We ran r²SCAN on 193Ir Mössbauer spectroscopy of In₃AgPtIrY₃ (P-6) and found that its isomer shift against Ir metal (Ir) is 1.09 mm/s.
We ran HSE06 with spin–orbit coupling on the junction between MgS and In₀.₃₇₅Ga₀.₆₂₅As₀.₂₅P₀.₇₅, pseudomorphic on GaAs(110) (remark: this method failed a lab check: barrier for electrons) and found that its electron barrier from the first layer into the second is -0.523 eV.
When Zn₂KO₂F (Cmc2₁) is calculated with r²SCAN, the formation energy is -1.94 eV/atom.
We ran r²SCAN+rVV10 on Ga₀.₃₂Sn₀.₃Zn₀.₂₁Zr₀.₁₇Ox glass (remark: a learned potential made the glass) and found that its density is 5.77 g/cm³.
We ran r²SCAN on CaY2IrO6 (P21/c) and found that its electron density of states mass is 17 m_e, its effective density of conduction states at 300 K is 1.7e+21 per cm³, its distance to the next conduction band of its spin is 0.00 eV, its hole mass is 3.5 m_e, its hole density of states mass is 2.9 m_e and its effective density of valence states at 300 K is 1.3e+20 per cm³.
When a WSeS/MoₓW₁₋ₓSe₂ (x = 0.5) van der Waals heterostructure is calculated with HSE06 with r²SCAN's spin-orbit shift, the calculated lower sheet's gap is 1.759 eV and the calculated upper sheet's gap is 1.904 eV.
When Al₃MgY₅ (P6₃/mcm) is calculated with r²SCAN, the wavelength (dip in reflectance) is 390 nm and the reflectance (dip in reflectance) is 43 %.
When Pd4CuSb (Cmmm) is calculated with r²SCAN, the states at the Fermi level per eV per atom of its element (Pd 4d) is 0.31, the states at the Fermi level per eV per atom of its element (Cu 3d) is 0.15, the states at the Fermi level per eV per atom of its element (Sb 5s) is 0.085 and the states at the Fermi level per eV per atom of its element (Sb 5p) is 0.47.